According to r2SCAN, rhombohedral Fe9Sc2Y (R-3m, rhombohedral) has a ρλ figure of merit along the worst transport axis of 22.3 ×10⁻¹⁶ Ω m² and a current spin polarization of 57 %. At the r2SCAN+rVV10 level, orthorhombic RhBa4O2 (Cmcm, orthorhombic) shows a ρλ figure of merit along the worst transport axis of 150 ×10⁻¹⁶ Ω m². According to r2SCAN, hexagonal Ni4MgB (P6/mmm, hexagonal) has a ρλ figure of merit along the worst transport axis of 15.8 ×10⁻¹⁶ Ω m². At the r2SCAN level, tetragonal Al2Ir3Hf (P4/mmm, tetragonal) shows a ρλ figure of merit along the worst transport axis of 14.6 ×10⁻¹⁶ Ω m². According to r2SCAN, orthorhombic IrLa2Si3 (Fmmm, orthorhombic) has a ρλ figure of merit along the worst transport axis of 54.8 ×10⁻¹⁶ Ω m². According to r2SCAN, hexagonal In3Pd2Sc3 (P-62m, hexagonal) has a ρλ figure of merit along the worst transport axis of 25.0 ×10⁻¹⁶ Ω m². According to r2SCAN, tetragonal Al4ZnFe15 (P4/mmm, tetragonal) has a ρλ figure of merit along the worst transport axis of 21.3 ×10⁻¹⁶ Ω m² and a current spin polarization of 32 %. According to r2SCAN+rVV10, monoclinic SnY6Se5 (C2/m, monoclinic) has a ρλ figure of merit along the worst transport axis of 19.7 ×10⁻¹⁶ Ω m². At the r2SCAN+rVV10 level, tetragonal RuBaAs (P4/nmm, tetragonal) shows a ρλ figure of merit along the worst transport axis of 42.9 ×10⁻¹⁶ Ω m². According to r2SCAN, monoclinic GaZn11La (C2/m, monoclinic) has a ρλ figure of merit along the worst transport axis of 18.5 ×10⁻¹⁶ Ω m². At the r2SCAN level, monoclinic Co2Zr2Si (C2/c, monoclinic) shows a ρλ figure of merit along the worst transport axis of 23.1 ×10⁻¹⁶ Ω m². At the r2SCAN level, rhombohedral VMn3Li3S8 (R-3m, rhombohedral) shows a ρλ figure of merit along the worst transport axis of 116 ×10⁻¹⁶ Ω m² and a current spin polarization of 100 %. According to r2SCAN, rhombohedral GaZn2CuSe4 (R3m, rhombohedral) has a ρλ figure of merit along the worst transport axis of 154 ×10⁻¹⁶ Ω m². According to r2SCAN, tetragonal AgSc2YO (P4/mmm, tetragonal) has a ρλ figure of merit along the worst transport axis of 23.4 ×10⁻¹⁶ Ω m². At the r2SCAN level, orthorhombic Rh3BiO6 (Cmmm, orthorhombic) shows a ρλ figure of merit along the worst transport axis of 40.5 ×10⁻¹⁶ Ω m². According to r2SCAN, hexagonal Zn3IrCa2 (P63/mmc, hexagonal) has a ρλ figure of merit along the worst transport axis of 15.4 ×10⁻¹⁶ Ω m². At the r2SCAN level, orthorhombic La7S (Cmcm, orthorhombic) shows a ρλ figure of merit along the worst transport axis of 34.6 ×10⁻¹⁶ Ω m² and a current spin polarization of 5 %. According to r2SCAN, trigonal Zn6RuY2 (P-3m1, trigonal) has a ρλ figure of merit along the worst transport axis of 17.9 ×10⁻¹⁶ Ω m². At the r2SCAN level, monoclinic Al4Fe2HfSc (Pm, monoclinic) shows a ρλ figure of merit along the worst transport axis of 46.7 ×10⁻¹⁶ Ω m². At the r2SCAN level, orthorhombic MnY3C3 (Cmcm, orthorhombic) shows a ρλ figure of merit along the worst transport axis of 49.7 ×10⁻¹⁶ Ω m². At the r2SCAN level, hexagonal Cs7O (P-6m2, hexagonal) shows a ρλ figure of merit along the worst transport axis of 69.7 ×10⁻¹⁶ Ω m². According to r2SCAN, orthorhombic Ga3ZnSr4 (Imm2, orthorhombic) has a ρλ figure of merit along the worst transport axis of 41.9 ×10⁻¹⁶ Ω m². At the r2SCAN level, ZrRh2 (C2/m) shows a ρλ figure of merit along the worst transport axis of 16.2 ×10⁻¹⁶ Ω m². At the r2SCAN level, monoclinic Ga4Nb3Zr2 (P21/c, monoclinic) shows a ρλ figure of merit along the worst transport axis of 35.0 ×10⁻¹⁶ Ω m². At the r2SCAN level, tetragonal RuNiTi2 (P4/mmm, tetragonal) shows a ρλ figure of merit along the worst transport axis of 22.5 ×10⁻¹⁶ Ω m². At the r2SCAN level, PdAs (P63/mmc) shows a ρλ figure of merit along the worst transport axis of 10.5 ×10⁻¹⁶ Ω m². At the r2SCAN level, trigonal GaSrGe2 (P-3m1, trigonal) shows a ρλ figure of merit along the worst transport axis of 136 ×10⁻¹⁶ Ω m². According to r2SCAN, HfZrSi (P-62m) has a ρλ figure of merit along the worst transport axis of 65.6 ×10⁻¹⁶ Ω m². At the r2SCAN level, Pt6GaSn (I-42m) shows a ρλ figure of merit along the worst transport axis of 19.8 ×10⁻¹⁶ Ω m². According to r2SCAN, orthorhombic Al4RhNiY2 (Amm2, orthorhombic) has a ρλ figure of merit along the worst transport axis of 24.1 ×10⁻¹⁶ Ω m². At the r2SCAN level, LiAu5 (Cmmm) shows a ρλ figure of merit along the worst transport axis of 12.9 ×10⁻¹⁶ Ω m². At the r2SCAN level, orthorhombic Mo4VTi3 (Immm, orthorhombic) shows a ρλ figure of merit along the worst transport axis of 7.56 ×10⁻¹⁶ Ω m².